Computed values

tetragonal YInN2 (I4_1/amd) by PET-OMAD-S (machine-learned potential) => elastic tensor component C44 105.2 GPa, isotropic Poisson ratio (VRH) 0.261, isotropic aggregate VP 6.380 km s⁻¹, polycrystalline transverse sound velocity 3.629 km s⁻¹, Debye characteristic temperature from elastic data 504.4 K